DFT results

Within r²SCAN, Sr₂ZnGa₃ (Cm, no. 8) is found to have an interband ε2 (0.5 eV) of 19, an interband ε2 (0.75 eV) of 19, an interband ε2 (1 eV) of 19, an interband ε2 (1.25 eV) of 23, an interband ε2 (1.5 eV) of 20 and an interband ε2 (2 eV) of 24.
Within r²SCAN, Ca₄InSn₃ (Pmm2, no. 25) is found to have an interband ε2 (0.5 eV) of 7.1, an interband ε2 (0.75 eV) of 6.8, an interband ε2 (1 eV) of 7.9, an interband ε2 (1.25 eV) of 9.0, an interband ε2 (1.5 eV) of 13 and an interband ε2 (2 eV) of 14.